With r²SCAN+rVV10, we obtain for La₃InSe₆ [Cmc2₁] a unit cell volume (Z = 4) of 1200 Å³.
With r2SCAN, we obtain for Ca₂YTaO₆ [R3] a volume of the unit cell (hexagonal axes) of 410.1 Å³ and a number of formula units Z of 3.
With optB86b-vdW, we obtain for SiP₄S₄ [P4̄] a cell volume V (9 atoms) of 197.5 Å³.
With r2SCAN, we obtain for fergusonite-type neodymium tantalate a unit cell volume of 318.7 Å³, a number of formula units Z of 4 and a volume per atom of 13.28 Å³.
With r2SCAN, we obtain for ZrTaCSi [R3m] a unit cell volume (hexagonal axes, 12 atoms) of 180.5 Å³.
Calculations on Y₅BiSb₄ [Immm] with r²SCAN+rVV10 yield a cell volume V (Z = 2) of 597.0 Å³.
With HSE06, we obtain for Ga2AlPSb2 [P3m1] a conventional cell volume (Z = 1) of 156.9 Å³.
Calculations on CsKS [P4/nmm] with r²SCAN+D3(BJ) yield a cell volume V of 210.5 Å³ and a number of formula units Z of 2.
With PBE, we obtain for sapphire (alumina) a unit-cell volume (hexagonal axes, Z = 6) of 262.8 Å³ and a volume per atom of 8.760 Å³.
Calculations on hexagonal gallium nitride with PBEsol yield a conventional cell volume (Z = 2) of 45.49 Å³.
Calculations on HgZnSeTe [Pmm2] with LDA yield a volume of the unit cell of 110.3 Å³ and a number of formula units Z of 1.
With r²SCAN+D3(BJ)-ATM, we obtain for NaLiCu₂O₄ [P1̄] a cell volume of 81.57 Å³ and a number of formula units Z of 1.